First-principles data

According to MACE-MPA-0 (machine-learned potential), ScTaPt₂ (Amm2, no. 38) has a cell volume V of 139.9 Å³ and a number of formula units Z of 2.
According to BEEF-vdW, Mn2Ru3Zn (P-3m1) has a cell volume V of 162.3 Å³, a number of atoms in the cell of 12 and a volume per atom of 13.52 Å³.
According to DFT-PBEsol, La₂LiCuSi₂ (P-6m2, no. 187) has a cell volume V (6 atoms) of 128.3 Å³.
At the hybrid DFT (HSE06) level, SnSiGeSe6 (C2) shows a cell volume V of 1045 Å³, a number of atoms in the cell of 36 and a volume per atom of 29.02 Å³.
According to DFT-PBEsol, TlHI₂ (I4/mcm, no. 140) has a cell volume V (16 atoms) of 504.5 Å³ and a volume per atom of 31.53 Å³.
According to DFT (r2SCAN), KAlO₂ (P6₃/mmc, no. 194) has a cell volume V of 89.10 Å³ and a number of atoms in the cell of 8.
At the r2SCAN+rVV10 level, Cu3InAlBi3 (P-1) shows a cell volume V (Z = 10) of 1905 Å³ and a volume per atom of 23.81 Å³.
According to r2SCAN+rVV10, Gd₅Si₃ (P6₃/mcm, no. 193) has a cell volume V of 404.0 Å³ and a number of atoms in the cell of 16.
At the PET-MAD-S 1.6 (machine-learned potential) level, PbFCl-type SrFI shows a cell volume V (Z = 2) of 163.0 Å³.
According to r2SCAN+SOC, TaNb2W8 (C2/m) has a cell volume V (Z = 2) of 360.4 Å³.
At the DFT (r2SCAN) level, EuOCl (R-3m, no. 166) shows a cell volume V (hexagonal axes, Z = 6) of 377.8 Å³.
At the hybrid DFT (HSE06) level, AgMn(SeO4)2 (P-1) shows a cell volume V of 173.0 Å³ and a number of atoms in the cell of 12.
According to r2SCAN+rVV10, RuN₃Cl₂ (C2/m, no. 12) has a cell volume V (Z = 4) of 464.4 Å³.
According to vdW-DF-cx, Cu₂O(SO₄) (C2/m, no. 12) has a cell volume V of 382.1 Å³, a number of atoms in the cell of 32 and a volume per atom of 11.94 Å³.
According to r2SCAN+rVV10, SrGeO₂(OH)₂ (Cc, no. 9) has a cell volume V (32 atoms) of 365.1 Å³.
At the DFT (r2SCAN) level, Pr₄Sb₃Se (P2/c, no. 13) shows a cell volume V (16 atoms) of 513.4 Å³.
At the SevenNet-l3i5 (machine-learned potential) level, BC2O (Pmm2) shows a cell volume V of 38.35 Å³ and a number of formula units Z of 1.
According to r2SCAN+U, Fe₂CrO₃F₃ (R-3, no. 148) has a cell volume V (hexagonal axes, Z = 12) of 1240 Å³.
At the PET-OMAD-S (machine-learned potential) level, Si₃P₄ (I-43d, no. 220) shows a cell volume V (Z = 4) of 504.2 Å³.
According to r2SCAN+U, YMnF₅ (C2/c, no. 15) has a cell volume V (28 atoms) of 434.0 Å³.
At the DFT (r2SCAN) level, YB₆ (Pm-3m, no. 221) shows a cell volume V of 68.39 Å³ and a number of atoms in the cell of 7.
At the DFT-PBEsol level, CaZrO₃ (Cmcm, no. 63) shows a cell volume V of 248.7 Å³ and a number of atoms in the cell of 20.
At the DFT (LDA) level, AgInAsCl (I212121) shows a cell volume V (16 atoms) of 411.0 Å³.
At the DFT (r2SCAN) level, ErRhIn (P-62m, no. 189) shows a cell volume V of 185.3 Å³ and a number of formula units Z of 3.